Calculated properties

[r2SCAN] MgGa11Nb3O24 (space group Cm): unit cell volume = 897.8 Å³, number of formula units Z = 2, volume per atom = 11.51 Å³
[r2SCAN+rVV10] scandium orthoaluminate (space group P21/m): unit cell volume = 117.7 Å³, number of atoms in the cell = 10, volume per atom = 11.77 Å³
[r2SCAN] TiRhCu (space group C2/c): conventional cell volume = 166.0 Å³, number of atoms in the cell = 12
[rSCAN] magnesium ditantalate (space group C2/m): unit-cell volume = 221.5 Å³, number of formula units Z = 2